DFT results

compound  symmetry  theory  result
rhombohedral TiHfN<sub>2</sub>  No. 166  DFT (r2SCAN)  cell volume (hexagonal axes, 12 atoms) 127.3 Å³
cubic Ni<sub>16</sub>Dy<sub>6</sub>Ge<sub>7</sub>  No. 225  DFT (r2SCAN)  volume of the conventional unit cell 1662 Å³; number of atoms in the cell 116
tetragonal calcium hydride bromide (CaHBr)  No. 129  PBE+D3(BJ)  volume of the unit cell 113.8 Å³; number of formula units Z 2; volume per atom 18.96 Å³
trigonal MgGeZnSe<sub>3</sub>  No. 156  DFT (r2SCAN)  unit cell volume (6 atoms) 123.6 Å³
orthorhombic PrCs<sub>3</sub>N<sub>2</sub>  No. 63  DFT (r2SCAN)  unit cell volume 2966 Å³; number of atoms in the cell 48
triclinic Mn<sub>7</sub>O<sub>12</sub>  No. 2  DFT (r2SCAN)  unit cell volume 201.4 Å³; number of formula units Z 1
orthorhombic V<sub>2</sub>ThO<sub>7</sub>  No. 59  r2SCAN+U  unit cell volume 351.6 Å³; number of atoms in the cell 20
orthorhombic MnKRb<sub>6</sub>As<sub>4</sub>  No. 31  DFT (PBE)  unit cell volume 894.2 Å³; number of formula units Z 2
tetragonal CuAgNaF<sub>6</sub>  No. 102  r2SCAN+U  conventional cell volume 230.4 Å³; number of atoms in the cell 18
rhombohedral Au<sub>4</sub>Pt<sub>2</sub>Ti<sub>12</sub>C<sub>9</sub>  No. 166  DFT (r2SCAN)  volume of the conventional unit cell (hexagonal axes, 81 atoms) 1009 Å³
cubic Ni<sub>4</sub>ErMg  No. 216  DFT (PBEsol)  cell volume V 325.9 Å³; number of atoms in the cell 24
cubic TiYF<sub>6</sub>  No. 225  DFT (r2SCAN)  unit cell volume (Z = 4) 567.3 Å³
InAlNAs  R3m  DFT (PBEsol)  cell volume (hexagonal axes) 224.0 Å³; number of atoms in the cell 12; volume per atom 18.67 Å³
monoclinic YAcRb<sub>2</sub>Te<sub>2</sub>S<sub>2</sub>  No. 10  DFT (r2SCAN)  volume of the unit cell 289.2 Å³; number of formula units Z 1; volume per atom 36.15 Å³
rhombohedral Ir<sub>3</sub>Ca<sub>2</sub>As  No. 166  SevenNet-l3i5 (machine-learned potential)  cell volume (hexagonal axes, Z = 3) 329.2 Å³
TaVIr6Al4  I4/mmm  DFT (r2SCAN)  volume of the unit cell (Z = 2) 333.0 Å³